Simulation summary

crystal; space group; functional; result
Zr; Fm-3m; DFT (r2SCAN); average QTAIM charge of Zr 0.03 e
Ca12Bi4PN3; Im-3m; r2SCAN+rVV10; "average QTAIM charge of Ca 1.38 e; average QTAIM charge of Bi -2.06 e; average QTAIM charge of P -2.09 e; average QTAIM charge of N -2.08 e"
In4Mg2La3; C2/m, #12; DFT (r2SCAN); "average QTAIM charge of La 1.27 e; average QTAIM charge of Mg 1.22 e; average QTAIM charge of In -1.56 e"
Y3Fe4CmO12; Pm, #6; r2SCAN+U; "average QTAIM charge of Y 2.24 e; average QTAIM charge of Fe 1.89 e; mean net atomic charge of curium from Bader analysis 2.12 e; average QTAIM charge of O -1.37 e"
YPdAl3; P21/m; DFT (r2SCAN); "average QTAIM charge of Y 1.53 e; average QTAIM charge of Pd -3.41 e; average QTAIM charge of Al 0.63 e"
NbVPd; P-1; DFT (r2SCAN); "average QTAIM charge of Nb 0.41 e; average QTAIM charge of V 0.41 e; average QTAIM charge of Pd -0.82 e"
Ru2TiGe; P4/mmm; DFT (r2SCAN); "average QTAIM charge of Ru -0.80 e; average QTAIM charge of Ti 1.47 e; average QTAIM charge of Ge 0.13 e"
RuFe3Nb2; P63/mmc, #194; DFT (r2SCAN); "average QTAIM charge of Nb 0.94 e; average QTAIM charge of Fe -0.22 e; average QTAIM charge of Ru -1.22 e"
Tl2B2S5; Cmcm; r2SCAN+rVV10; "average QTAIM charge of Tl 0.63 e; average QTAIM charge of B 1.77 e; average QTAIM charge of S -0.96 e"
BaZn(CO3)2; R-3; DFT (r2SCAN); "average QTAIM charge of Ba 1.70 e; average QTAIM charge of Zn 1.49 e; average QTAIM charge of C 2.36 e; average QTAIM charge of O -1.32 e"
Ir2RhW; Amm2, #38; DFT (r2SCAN); "average QTAIM charge of W 1.28 e; average QTAIM charge of Rh -0.25 e; average QTAIM charge of Ir -0.51 e"
AgK2PS4; P-1, #2; r2SCAN+rVV10; "average QTAIM charge of K 0.83 e; average QTAIM charge of Ag 0.39 e; average QTAIM charge of P 1.54 e; average QTAIM charge of S -0.90 e"
BiLiNa2; P63/mmc, #194; r2SCAN+rVV10; "average QTAIM charge of Na 0.78 e; average QTAIM charge of Li 0.86 e; average QTAIM charge of Bi -2.41 e"
Y2Al; I4/mmm; DFT (r2SCAN); average QTAIM charge of Al -1.69 e
SrZn3Ti4O12; Im-3; DFT (r2SCAN); "average QTAIM charge of Sr 1.59 e; average QTAIM charge of Zn 1.38 e; average QTAIM charge of Ti 2.35 e; average QTAIM charge of O -1.26 e"
AlAuPd; Cmcm, #63; DFT (r2SCAN); "average QTAIM charge of Pd -0.93 e; average QTAIM charge of Au -1.11 e; average QTAIM charge of Al 2.04 e"
CoCaN3; C2/m, #12; DFT (r2SCAN); "average QTAIM charge of Ca 1.53 e; average QTAIM charge of Co 0.77 e; average QTAIM charge of N -0.77 e"
CH5NTeZn; Pbca; r2SCAN+rVV10; "average QTAIM charge of N -1.16 e; average QTAIM charge of H 0.17 e; average QTAIM charge of Zn 0.72 e; average QTAIM charge of C 0.31 e; average QTAIM charge of Te -0.75 e"
Pd2Cr; Pnma, #62; DFT (r2SCAN); "average QTAIM charge of Cr 0.95 e; average QTAIM charge of Pd -0.47 e"
Pd4TiZr2As4; Pm, #6; DFT (r2SCAN); "average QTAIM charge of Zr 1.69 e; average QTAIM charge of Ti 1.46 e; average QTAIM charge of Pd -0.45 e; average QTAIM charge of As -0.76 e"
AlPdNiMg; F-43m, #216; DFT (r2SCAN); "average QTAIM charge of Mg 1.60 e; average QTAIM charge of Ni -1.13 e; average QTAIM charge of Pd -1.97 e; average QTAIM charge of Al 1.50 e"
In2NiSc; Cmcm, #63; DFT (r2SCAN); "average QTAIM charge of Sc 1.52 e; average QTAIM charge of Ni -0.93 e; average QTAIM charge of In -0.29 e"
Ag3ZnIn; P-1; DFT (r2SCAN); "average QTAIM charge of Ag -0.18 e; average QTAIM charge of Zn 0.23 e; average QTAIM charge of In 0.31 e"
AmAlRa2O5; P21, #4; DFT (r2SCAN); "average QTAIM charge of Ra 1.59 e; average QTAIM charge of Al 2.53 e; average QTAIM charge of Am 1.99 e; average QTAIM charge of O -1.54 e"
GaRu2Sc2; Immm, #71; DFT (r2SCAN); "average QTAIM charge of Sc 1.54 e; average QTAIM charge of Ru -1.46 e; average QTAIM charge of Ga -0.16 e"
C14H12Br2O2; P-1; r2SCAN+rVV10; "average QTAIM charge of C 0.13 e; average QTAIM charge of H 0.06 e; average QTAIM charge of O -1.19 e; average QTAIM charge of Br -0.08 e"
V3Nb2Fe3Li4O16; P1, #1; r2SCAN+U; "average QTAIM charge of Li 0.90 e; average QTAIM charge of Fe 1.88 e; average QTAIM charge of Nb 2.87 e; average QTAIM charge of V 1.96 e; average QTAIM charge of O -1.30 e"
Ga4Y3Ge2; C2/m, #12; DFT (r2SCAN); "average QTAIM charge of Y 1.61 e; average QTAIM charge of Ga -0.65 e; average QTAIM charge of Ge -1.12 e"
Rb3Ca2UO6; C2/m; r2SCAN+U; "average QTAIM charge of Rb 0.81 e; average QTAIM charge of Ca 1.56 e; average QTAIM charge of U 2.71 e; average QTAIM charge of O -1.38 e"
Ga4Cu2NiY; R-3m, #166; DFT (r2SCAN); "average QTAIM charge of Y 1.66 e; average QTAIM charge of Ni -0.38 e; average QTAIM charge of Cu -0.33 e; average QTAIM charge of Ga -0.15 e"
GaZnAg2Ca4; R-3m, #166; DFT (r2SCAN); "average QTAIM charge of Ca 1.32 e; average QTAIM charge of Ag -1.33 e; average QTAIM charge of Zn -1.09 e; average QTAIM charge of Ga -1.53 e"
AlRh6Mg5; Immm, #71; DFT (r2SCAN); "average QTAIM charge of Mg 1.59 e; average QTAIM charge of Rh -1.64 e; average QTAIM charge of Al 1.88 e"